DFT results

LDA gives Ga4Se3S [No. 156] a unit cell volume of 182.2 Å³ and a number of formula units Z of 1. PBEsol+D3 predicts that ordered Ga0.875Al0.125S [No. 156] has a unit cell volume (16 atoms) of 336.1 Å³. HSE06 predicts that ScNbO4 (scandium niobate) [No. 18] has a unit cell volume of 139.2 Å³, a number of formula units Z of 2 and a volume per atom of 11.60 Å³. r2SCAN gives Fe2Ge [No. 164] a unit cell volume (Z = 2) of 73.86 Å³. r2SCAN gives NaZr6C3O6 [No. 162] a unit cell volume (16 atoms) of 232.0 Å³. SevenNet-0 (machine-learned potential) predicts that RbPtO6I [No. 149] has a unit cell volume (Z = 1) of 155.4 Å³. PBE+D3(BJ) gives Sb2S2Te [No. 8] a unit cell volume (10 atoms) of 258.9 Å³. BEEF-vdW predicts that PtAlO4 [No. 47] has a unit cell volume of 125.2 Å³ and a number of atoms in the cell of 12. optPBE-vdW gives PbCd2SnS4 [No. 47] a unit cell volume (Z = 1) of 190.2 Å³. vdW-DF predicts that CsLuS2 [No. 166] has a unit cell volume (hexagonal axes) of 350.8 Å³, a number of atoms in the cell of 12 and a volume per atom of 29.23 Å³. r2SCAN gives LiNb3O8 (lithium triniobate) [No. 14] a unit cell volume of 551.0 Å³ and a number of atoms in the cell of 48. vdW-DF3-opt2 predicts that Ba2CdH6 [No. 225] has a unit cell volume of 534.8 Å³, a number of atoms in the cell of 36 and a volume per atom of 14.85 Å³.